Computed values

| compound | symmetry | theory | ΔEf [eV atom⁻¹] |
|---|---|---|---|
| GePdSi | Pmn2₁ | PET-OMat-S (machine-learned potential) | -0.23 |